With r2SCAN+rVV10, we obtain for RbAg2Sc3Te6 in C2/m a Te 5s electron count per atom (filled states) of 1.8, a DOS-weighted average of E − E_VBM over occupied Te 5s states of -11.13 eV, a Te 5p electron count per atom (filled states) of 4.7 and a DOS-weighted average of E − E_VBM over occupied Te 5p states of -2.60 eV.
Calculations on CsScPuBr6 in P312, #149 with r2SCAN+U yield a magnetization M of 0.7 Bohr magnetons per atom.
Calculations on LaTmS3 in P21/m, #11 with r2SCAN meta-GGA (remark: 4f levels left out) yield an energy above the convex hull of 6 meV per atom and a density of 5.74 g/cc.
With r2SCAN+rVV10, we obtain for BaEr2Se4 in Pnma, #62 an electron effective mass m* of 0.46 m_0.
With r2SCAN+rVV10, we obtain for AlPS4 in C2/m, #12 an energy above the convex hull of 7 meV per atom, a cohesive energy per atom of 3.95 eV atom⁻¹ and a density of 2.53 g/cc.
With r2SCAN+rVV10 shifted to the HSE06 gap, we obtain for HgRuCl6 in C2/m, #12 a calculated blueshift of the absorption onset from the bandgap of 0.16 eV, a direct-transition absorption onset at α = 10 × 10⁴ cm⁻¹ of 2.75 eV, an α at 589 nm (direct transitions only) of 0.00 per μm and a maximum theoretical PV efficiency for a 0.5-micrometer-thick absorber (direct absorption only) of 14.9 %.
Calculations on glassy Zr0.36Hf0.26Nb0.23Y0.15O2.04 with r2SCAN+rVV10 (remark: a learned potential made the glass) yield an average Hf Born effective charge Z* of 5.06 e, an average Nb Born effective charge Z* of 5.78 e, an average O Born effective charge Z* of -2.54 e, an average Y Born effective charge Z* of 4.11 e and an average Zr Born effective charge Z* of 5.28 e.
Calculations on Sr2AuZn7 in P-4m2, #115 with r2SCAN meta-GGA yield an enthalpy of formation of -0.3 eV atom⁻¹.